r2SCAN meta-GGA gives orthorhombic Ba<sub>3</sub>Ga<sub>2</sub>Al<sub>3</sub> (space group Cmcm, orthorhombic) a mean interband ε2 from 800 to 2500 nm of 21. r2SCAN meta-GGA predicts that orthorhombic Ba<sub>3</sub>Pd<sub>3</sub>Au<sub>2</sub> (space group Cmcm, orthorhombic) has a mean interband ε2 from 800 to 2500 nm of 21. r2SCAN meta-GGA gives hexagonal Sr<sub>5</sub>Ga<sub>2</sub>Al<sub>3</sub>Sn (space group P-6m2, hexagonal) a mean interband ε2 from 800 to 2500 nm of 21. r2SCAN meta-GGA gives hexagonal Ca<sub>3</sub>PdIn<sub>3</sub>Ge<sub>2</sub> (space group P-62m, hexagonal) a mean interband ε2 from 800 to 2500 nm of 24. r2SCAN meta-GGA gives orthorhombic La<sub>3</sub>Ni<sub>2</sub>Si<sub>3</sub> (space group Cmcm, orthorhombic) a mean interband ε2 from 800 to 2500 nm of 30. r2SCAN meta-GGA gives tetragonal FePt<sub>2</sub>Cu (space group I4/mmm, tetragonal) a mean interband ε2 from 800 to 2500 nm of 24. r2SCAN meta-GGA gives SrAu5In (space group I-4m2) a mean interband ε2 from 800 to 2500 nm of 42. r2SCAN meta-GGA gives Pd3PtAg3 (space group R-3) a mean interband ε2 from 800 to 2500 nm of 46. r2SCAN meta-GGA predicts that tetragonal La<sub>4</sub>Co<sub>2</sub>Rh (space group I-42d, tetragonal) has a mean interband ε2 from 800 to 2500 nm of 46. r2SCAN meta-GGA predicts that orthorhombic Ba<sub>2</sub>Ir<sub>3</sub>As<sub>4</sub> (space group Fmmm, orthorhombic) has a mean interband ε2 from 800 to 2500 nm of 3.7. r2SCAN meta-GGA predicts that Y2MgZn16 (space group R3m) has a mean interband ε2 from 800 to 2500 nm of 49. r2SCAN meta-GGA predicts that monoclinic BaAu<sub>2</sub>As<sub>2</sub> (space group C2/m, monoclinic) has a mean interband ε2 from 800 to 2500 nm of 24. r2SCAN meta-GGA predicts that Ag6Au5Ga (space group Immm) has a mean interband ε2 from 800 to 2500 nm of 24. r2SCAN meta-GGA gives orthorhombic La<sub>2</sub>RhIn<sub>3</sub> (space group Pmm2, orthorhombic) a mean interband ε2 from 800 to 2500 nm of 32. r2SCAN meta-GGA gives tetragonal La<sub>2</sub>Mg<sub>2</sub>Rh<sub>4</sub>B (space group I4/mmm, tetragonal) a mean interband ε2 from 800 to 2500 nm of 28. r2SCAN meta-GGA predicts that Mg4IrPtSn2 (space group P-6m2) has a mean interband ε2 from 800 to 2500 nm of 18. r2SCAN meta-GGA gives orthorhombic Ti<sub>2</sub>V<sub>2</sub>Al<sub>3</sub> (space group Cmmm, orthorhombic) a mean interband ε2 from 800 to 2500 nm of 38. r2SCAN meta-GGA gives orthorhombic NbWB<sub>2</sub> (space group Pmc2<sub>1</sub>, orthorhombic) a mean interband ε2 from 800 to 2500 nm of 43. r2SCAN meta-GGA gives orthorhombic NdNiGe<sub>3</sub> (space group Cmmm, orthorhombic) a mean interband ε2 from 800 to 2500 nm of 26. r2SCAN meta-GGA gives MgZrRh2 (space group P4/mmm) a mean interband ε2 from 800 to 2500 nm of 42. r2SCAN meta-GGA gives tetragonal Ba<sub>2</sub>Mg<sub>3</sub>GaSn<sub>4</sub> (space group P-4m2, tetragonal) a mean interband ε2 from 800 to 2500 nm of 14. r2SCAN meta-GGA gives tetragonal EuC<sub>2</sub> (europium dicarbide) (space group I4/mmm, tetragonal) a mean interband ε2 from 800 to 2500 nm of 16. r2SCAN meta-GGA predicts that Ta6RuRh5 (space group Immm) has a mean interband ε2 from 800 to 2500 nm of 24. r2SCAN meta-GGA gives rhombohedral Ca<sub>2</sub>Ag<sub>2</sub>Au<sub>15</sub> (space group R-3m, rhombohedral) a mean interband ε2 from 800 to 2500 nm of 28.